First-principles data

Within PBEsol, CuAu-ordered GaAlAs2 [P-4m2] (+1.2% biaxial strain in the (110) plane) is found to have a cell length a of 4.025 angstrom, a c of 5.749 angstrom, a ρ_calc of 4.397 g/cm3, an average nearest-neighbor distance of 2.471 angstrom, a minimum first-shell coordination distance d_min of As of 2.469 angstrom and a d_max from As to its first coordination shell of 2.477 angstrom.

tetragonal LaC₂ [I4/mmm, tetragonal] (under an applied pressure of 12 GPa) was studied in r²SCAN, where its lowest optical-branch frequency at the BZ center (negative for an imaginary mode) equals 334.8 cm-1.

A 2D form of MoTe₂ (bilayer, 180° twist, Te above a hollow site) was studied in PBE, where its electron affinity χ equals 3.77 eV.

orthorhombic BaCuScTe₃ [Cmcm, orthorhombic] was studied in r²SCAN, where its me* equals 0.59 m_0.

Within r²SCAN+U, orthorhombic Fe₂OF₃ [Amm2, orthorhombic] is found to have a cell volume per atom of 11.6 Å^3/atom.

orthorhombic Ba₂BiVO₆ [Cmc2₁, orthorhombic] was studied in r²SCAN, where its net magnetic moment μ equals 0.00 μ_B/atom.

tetragonal KRu₄O₈ [I4/m, tetragonal] was studied in PBE, where its E_form equals -1.07 eV/atom.

Within r²SCAN, orthorhombic TlAuO₂ [Cmcm, orthorhombic] is found to have a ρ_calc of 9.41 g/cm3 and a cohesive energy (E_coh) of 3.20 eV/atom.

Within r²SCAN+U, monoclinic Ti₃F₁₁ [C2, monoclinic] is found to have a ρ_calc of 2.29 g/cm3 and an energy relative to competing phases of 90 meV atom⁻¹.

nitrogen-doped Cu₂O with a dopant concentration of 10^18 cm⁻³, annealed at 600 °C after growth at 1000 °C, an anion share of 0.05 and a hydrogen partial pressure of 10^0 bar was studied in VASP (PBEsol with hybrid band edges) (remark: hydrogen from H2 or its compound with the anion, whichever gives it the lower chemical potential), where its base-10 logarithm of the compensating charge per cubic centimeter equals 19.25, its log₁₀ of the solubility C_sol in cm⁻³ equals 15.71 and its supersaturation of the dopant equals 0.569 eV.

Within r²SCAN, monoclinic Cs₃SbS₂F₄ [C2, monoclinic] is found to have an E_form of -2.17 eV/atom.

BaOs2P2 [I4/mmm] was studied in r²SCAN, where its smallest principal value of the phonon-limited resistivity tensor at 300 K equals 22.88 uOhm cm, its ratio of the resistivity along the least conductive direction to that along the most conductive equals 2.67, its phonon-limited resistivity at 77 K from the Ziman formula (r2SCAN) equals 4.95 uOhm cm, its temperature coefficient of the phonon-limited resistivity at 300 K in r2SCAN equals 0.37 % per K, its r2SCAN Drude scattering time τ at 300 K equals 15.4 fs and its intraband plasma energy at the r2SCAN level equals 3.31 eV.